{"compound": "AgBa2Sb", "space_group": "Fm-3m", "method": "HSEsol", "magnetic moment [μB per atom]": 0.00}
{"compound": "skutterudite IrSb3", "method": "r2SCAN", "magnetic moment [μB per atom]": 0.00}
{"compound": "TiHfCs2Br6", "space_group": "P-3m1", "method": "PBEsol", "magnetic moment [μB per atom]": 0.20}
{"compound": "MnNi2MgO4", "space_group": "P2", "method": "r2SCAN+U", "magnetic moment [μB per atom]": 0.25}
{"compound": "NaCuAs2O6", "space_group": "R3", "method": "r2SCAN", "magnetic moment [μB per atom]": 0.00}
{"compound": "CoVRbH6", "space_group": "C2/m", "method": "r2SCAN", "remark": "the magnetic order is undecided", "magnetic moment [μB per atom]": 0.02}
{"compound": "SnLi2O3", "space_group": "C2/m", "method": "r2SCAN", "magnetic moment [μB per atom]": 0.00}
{"compound": "Al4Ba", "space_group": "I4/mmm", "method": "r2SCAN+rVV10", "magnetic moment [μB per atom]": 0.00}
{"compound": "Mn2NaO4", "space_group": "Pmmn", "method": "r2SCAN+U", "magnetic moment [μB per atom]": 0.00}
{"compound": "BeYCCl", "space_group": "Pmmn", "method": "HSE06+D3", "magnetic moment [μB per atom]": 0.00}
{"compound": "RbXeBr3", "space_group": "P213", "method": "r2SCAN+rVV10", "magnetic moment [μB per atom]": 0.00}
{"compound": "TmTlTe2", "space_group": "R-3m", "method": "r2SCAN+rVV10", "remark": "4f moments left out", "magnetic moment [μB per atom]": 0.00}